{"formula": "Hf4O", "sg": "R-3, No. 148", "xc": "r²SCAN", "distance to the convex hull [meV atom⁻¹]": 3, "cohesive energy [eV atom⁻¹]": 6.84, "DOS(EF) [per eV per atom]": 0.23, "unrenormalized Sommerfeld coefficient γ0 [mJ/(mol K²)]": 2.70, "volumetric mass density [g/cc]": 13.32, "E_form (SOC) [eV atom⁻¹]": -1.180}
{"formula": "GaAlS3", "sg": "R3c", "xc": "PET-OMAD-S (machine-learned potential)", "wavenumber of the lowest-lying optical phonon at the Brillouin zone centre (negative if imaginary) [1/cm]": 104.2, "average linear thermal expansion coefficient at 300 K [ppm/K]": 9.742, "Grüneisen parameter at 300 K": 1.336, "constant-pressure heat capacity at 300 K [J/(mol K)]": 111.75, "third-law entropy at 298.15 K [J/(mol K)]": 126.95}